crystalline Ti3Ru on amorphous HfO2 with 4.5 O/nm² between them | r2SCAN (remark: a learned potential made the glass; this method failed its lab check) | eWF: 3.726 eV
Hf-Fe-Pd compound Hf₃FePd₁₂ (No. 123) | r2SCAN | N_5d(EF) of Hf in states/(eV·Hf atom): 0.11 | N_3d(EF) of Fe in states/(eV·Fe atom): 0.35 | N_4d(EF) of Pd in states/(eV·Pd atom): 0.023
calcium tin fluoride (CaSnF₆) (No. 225), electron self-trapping | r2SCAN | self-trapping energy: 1.12 eV | depth of the level below the bottom of the conduction band: 3.07 eV | lattice distortion energy: 1.95 eV
film of ScSi(010) on ZnAs₂(100) | r2SCAN+rVV10 (remark: this method failed a lab check: work of separation) | interface separation energy: 1.33 J m⁻²
silver bismuth oxide (AgBiO₂) (No. 11) | r2SCAN+SOC | thermoelectric power of the undoped crystal along its lowest-resistivity direction at 900 K: -441 μV K⁻¹ | undoped Seebeck coefficient along the second-best conducting direction at 900 K: -282 μV K⁻¹ | intrinsic S at T = 900 K along the principal axis with the smallest σ: -527 μV K⁻¹
CoSi(100) on top of Ca₄P₂O(001) | r2SCAN+rVV10 with HSE06 band edges (remark: this method failed a lab check: a barrier's change between two metals on one substrate) | Ec − EF at the interface: 0.698 eV | EF − Ev at the interface: 1.34 eV
Ca-La-Y compound CaLa₄Y₁₅ (No. 123) | r2SCAN | number of interstitial electrons per formula unit: 0.71
2H-GaP, P monovacancy (V_{P}) | HSE06 (remark: further charges may be stable) | ε(+3/+1) − Ev: 0.05 eV | Ec − ε(+3/+1): 2.12 eV | ε(+1/-1) − Ev: 1.11 eV | Ec − ε(+1/-1): 1.06 eV | ε(-1/-3) − Ev: 1.67 eV | Ec − ε(-1/-3): 0.50 eV
cesium copper gold oxide (Cs₂CuAuO₄) (No. 38) | HSE06 | lowest zone-center optical phonon frequency (negative if imaginary): 41.68 cm-1
Ir-Co-Ni compound Ir₄Co₅Ni (No. 187) | PBEsol | DOS near EF (about ±0.2 eV): 1.099 states/eV per atom | spin polarization near EF: -23.05 % | max. atomic spin moment ms: 1.681 μ_B
Ca-Cu-Sn compound CaCu₉Sn₄ (No. 140) | r2SCAN | mean atomic volume: 16.2 Å³ per atom
tin zirconium selenide (Sn₂Zr₃Se₈) (No. 12), Sn-site Li (Li_{Sn}), 1/4 substitution | HSE06 (remark: doubtful: a missing or small moment may come from starting with too little spin, or none) | calculated widest DOS gap near the Fermi level EF: 0.970 eV | calculated HOMO-LUMO gap: 0.000 eV
cesium tin chloride (Cs₃Sn₂Cl₇) (No. 139) | r2SCAN+rVV10 | energy above the hull (EAH): 26 meV per atom | E_coh: 3.34 eV per atom | density ρ: 3.45 g/cc | formation energy with SOC: -1.795 eV per atom
Ba-Pt-Bi compound Ba₃Pt₂Bi₄ (No. 12) | r2SCAN+rVV10 | average Bader volume of Ba: 28.8 Å3 | average Bader volume of Pt: 32.3 Å3 | average Bader volume of Bi: 37.1 Å3
monoclinic ZnAs₂, As-site Ge (Ge_{As}), atomic position 4e: 0.39, 0.58, 0.72 | r2SCAN with HSE06 band edges | acceptor ionization energy (0/-1): 0.03 eV | Ec − ε(0/-1): 0.88 eV
Pt-Zn compound Pt₇Zn₁₂ (No. 55) | r2SCAN | D(EF) with spin-orbit interaction: 0.25 per eV per atom | E_coh (SOC): 3.34 eV per atom
rubidium aluminum telluride (RbAlTe₂) (No. 140) | r2SCAN+rVV10 shifted to the HSE06 gap | long-wavelength index of refraction: 2.38 | optical permittivity ε_opt: 5.69 | refractive index at 589 nm: 2.55 | long-wavelength birefringence: 0.195 | Δn(589 nm): 0.241 | direct absorption edge (α = 1 μm⁻¹): 3.36 eV
CuMg14MnO16 (P4/mmm) | r2SCAN+U | mean atomic volume: 9.4 Å³ per atom
Sc4MnAg3 (P4/mmm) | r2SCAN | shear modulus: 32.4 GPa | Young's modulus (Y): 85.6 GPa | Poisson's ratio (μ): 0.32 | density ρ: 5.85 g/cc | incompressibility K: 79.5 GPa | universal elastic anisotropy index: 0.63
Mg3NiO4 (R-3m), temperature: 300 | Boltzmann equation in r2SCAN+U (remark: without scattering by spins) | κl,avg at room temperature from r²SCAN+U: 23.9 W/(m K) | smallest principal value of the lattice thermal conductivity tensor at room temperature from the Boltzmann transport equation with r²SCAN+U: 16.72 W/(m K) | lattice thermal conductivity anisotropy κ_max/κ_min at room temperature (r2SCAN+U, BTE): 1.64
sodium lanthanum sulfide (NaLaS₂) (No. 166) | r2SCAN (remark: without LO-TO splitting) | ω_max(Γ): 248 cm-1
tantalum vanadium oxide (Ta₂VO₆) (No. 162) | r2SCAN+U | rate of change of the band gap with pressure: -39.6 meV/GPa | calculated band gap volume deformation potential: 4.96 eV | calculated change in the smallest direct energy gap per unit volumetric strain: 5.02 eV | slope of ln(magnetic moment) vs. ln(volume): 0.24 | incompressibility K: 126 GPa
MnAl2Te4 (I-42m), (101) surface, ending in Te over Al | r2SCAN+rVV10 | surface energy γ: 0.53 J m⁻²
stannite HgCu₂GeTe₄ (No. 121) | LDA (remark: without LO-TO splitting) | ω_max(Γ): 222 cm-1